Computed values

With PET-OMat-S (machine-learned potential), we obtain for Ni substituting for Pd in ScPdAuCu (space group I-4m2) (1 in 8) a substitution energy of 0.77 eV.
Calculations on arsenic at the tellurium position (site 3 of 8) in ordered Mg0.125Cd0.875Te (space group Cm, no. 8) (1 in 24) with MACE-MPA-0 (machine-learned potential) yield a substitution energy of 0.84 eV.
With LDA, we obtain for tantalum at the scandium position (site 2 of 2) in Y3ScO6 (space group R-3, no. 148) (1 in 4) (remark: doubtful: it includes the strain energy of another functional's geometry) a substitution energy of 5.11 eV.
Calculations on zirconium at the barium position in BaAg2In2 (space group Cmme, no. 67) (1 in 6) with r2SCAN (remark: doubtful: the cell's symmetry or starting geometry may have kept it from a lower structure) yield a substitution energy of 2.50 eV.
With r2SCAN+D3(BJ)+SOC, we obtain for As substituting for S (next to 2 In, 3 Na and 1 Tl) in Na2TlInS4 (space group P2/m) (1 in 16) a substitution energy of 2.67 eV.
Calculations on P substituting for S (site 3 of 5) in a sheet of Hf2Zr2S5Te3 (1 in 15) with r2SCAN (remark: doubtful) yield a substitution energy of 2.14 eV.
With HSE06, we obtain for indium at the zinc position in ZnN6 (space group P1, no. 1) (1 in 4) a substitution energy of 1.78 eV.
Calculations on a substitutional yttrium dopant in diamond cubic Sn (1 in 32) with PET-OMat-S (machine-learned potential) yield a substitution energy of 0.61 eV.
With HSE06, we obtain for cadmium at the tungsten position in MoPt2-type WPt2 (1 in 9) a substitution energy of 1.04 eV.
Calculations on ruthenium at the rhodium position in TaMn4Rh (space group F-43m, no. 216) (1 in 4) with PET-OMat-S (machine-learned potential) yield a substitution energy of 0.24 eV.
With HSE06, we obtain for Ag substituting for Cd in CdHg3STe3 (space group Pmm2) (1 in 4) (remark: doubtful: it includes the strain energy of another functional's geometry) a substitution energy of 1.53 eV.
With r2SCAN, we obtain for bismuth at the tungsten position (site 1 of 2) in TaW2MoP4 (space group P3m1, no. 156) (1 in 8) a substitution energy of 5.38 eV.
With LDA, we obtain for rhodium at the cobalt position in Cr2Co (space group I4/mmm, no. 139) (1 in 9) (remark: doubtful: it includes the strain energy of another functional's geometry) a substitution energy of 0.39 eV.
Calculations on Ti substituting for Zr in Sc2ZrN3 (space group P-3m1) (1 in 4) with r2SCAN+SOC yield a substitution energy of 0.34 eV.
Calculations on molybdenum at the niobium position (site 1 of 2) in Nb3Ni5Sb5 (space group P1, no. 1) (1 in 6) with r2SCAN yield a substitution energy of 1.62 eV.
With LDA, we obtain for rubidium at the cesium position in Cs2Sb2Al2O7 (space group P-3m1, no. 164) (1 in 6) (remark: doubtful: it includes the strain energy of another functional's geometry) a substitution energy of 0.07 eV.
With HSE06, we obtain for molybdenum at the tungsten position in Sc2WRh9 (space group P4/mmm, no. 123) (1 in 4) a substitution energy of 0.26 eV.
Calculations on P substituting for S in Zr5Pb3S (space group P63/mcm) (1 in 4) with r2SCAN yield a substitution energy of 0.50 eV.
With PBEsol, we obtain for selenium at the oxygen position (4-fold site) in Ba4Ta2O9 (space group P6_3/m, no. 176) (1 in 18) a substitution energy of 2.62 eV.